DFT results

Within r2SCAN, ZnPbRb$_{2}$F$_{6}$ (space group Fm-3m, #225) is found to have a mean Bader charge on rubidium atoms of 0.91 e, a mean Bader charge on lead atoms of 1.58 e, a mean Bader charge on zinc atoms of 1.51 e and a mean Bader charge on fluorine atoms of -0.82 e.

InPdTh (space group P-62m, #189) was studied in r2SCAN, where its mean Bader charge on thorium atoms equals 1.64 e, its mean Bader charge on palladium atoms equals -1.39 e and its mean Bader charge on indium atoms equals -0.25 e.

Within r2SCAN, PdSc$_{2}$Si$_{3}$ (space group P6/mmm, #191) is found to have a mean Bader charge on scandium atoms of 1.60 e, a mean Bader charge on palladium atoms of -1.54 e and a mean Bader charge on silicon atoms of -0.55 e.

HgKBrF$_{2}$ (space group P2$_{1}$/m, #11) was studied in r2SCAN+rVV10, where its mean Bader charge on potassium atoms equals 0.87 e, its mean Bader charge on mercury atoms equals 1.08 e, its mean Bader charge on bromine atoms equals -0.45 e and its mean Bader charge on fluorine atoms equals -0.75 e.

Within r2SCAN, La3IrSn (space group Pnma) is found to have a mean Bader charge on lanthanum atoms of 1.28 e, a mean Bader charge on iridium atoms of -2.02 e and a mean Bader charge on tin atoms of -1.81 e.

Within r2SCAN+rVV10, ordered LaTe$_{0.25}$Se$_{0.25}$S$_{0.5}$ (space group P2/m, #10) is found to have a mean Bader charge on lanthanum atoms of 1.53 e, a mean Bader charge on tellurium atoms of -1.38 e, a mean Bader charge on selenium atoms of -1.45 e and a mean Bader charge on sulfur atoms of -1.64 e.

Within r2SCAN, In$_{2}$AgBa (space group Cmcm, #63) is found to have a mean Bader charge on barium atoms of 1.24 e, a mean Bader charge on silver atoms of -0.69 e and a mean Bader charge on indium atoms of -0.27 e.

CaRuZn (space group Imma) was studied in r2SCAN, where its mean Bader charge on calcium atoms equals 1.29 e, its mean Bader charge on ruthenium atoms equals -0.97 e and its mean Bader charge on zinc atoms equals -0.32 e.

SnPdCoTi (space group F-43m, #216) was studied in r2SCAN, where its mean Bader charge on titanium atoms equals 1.39 e, its mean Bader charge on cobalt atoms equals -0.45 e, its mean Bader charge on palladium atoms equals -1.06 e and its mean Bader charge on tin atoms equals 0.12 e.

Within r2SCAN+U, AcFe2O6Y (space group #8) is found to have a mean Bader charge on yttrium atoms of 2.23 e, a mean Bader charge on iron atoms of 1.88 e, a mean Bader charge on actinium atoms of 2.28 e and a mean Bader charge on oxygen atoms of -1.38 e.

In$_{3}$Co$_{2}$La$_{8}$ (space group Pmn2$_{1}$, #31) was studied in r2SCAN, where its mean Bader charge on lanthanum atoms equals 0.89 e, its mean Bader charge on cobalt atoms equals -1.20 e and its mean Bader charge on indium atoms equals -1.58 e.

Ba3Pt4Sb4 (space group Immm) was studied in r2SCAN+rVV10, where its mean Bader charge on barium atoms equals 1.33 e, its mean Bader charge on platinum atoms equals -1.04 e and its mean Bader charge on antimony atoms equals 0.05 e.

pyrite-type OsO$_{2}$ was studied in r2SCAN, where its mean Bader charge on osmium atoms equals 1.99 e and its mean Bader charge on oxygen atoms equals -0.99 e.

Within r2SCAN, Ga$_{3}$Ru$_{2}$Ni (space group P4/mmm, #123) is found to have a mean Bader charge on nickel atoms of -0.27 e, a mean Bader charge on ruthenium atoms of -0.62 e and a mean Bader charge on gallium atoms of 0.50 e.

ordered Hg$_{0.5}$Cd$_{0.5}$Te (space group Cm, #8) was studied in r2SCAN+rVV10, where its mean Bader charge on mercury atoms equals 0.18 e, its mean Bader charge on cadmium atoms equals 0.60 e and its mean Bader charge on tellurium atoms equals -0.39 e.

Within r2SCAN+U, NiNaP$_{3}$O$_{9}$ (space group R3, #146) is found to have a mean Bader charge on sodium atoms of 0.93 e, a mean Bader charge on nickel atoms of 1.44 e, a mean Bader charge on phosphorus atoms of 3.87 e and a mean Bader charge on oxygen atoms of -1.55 e.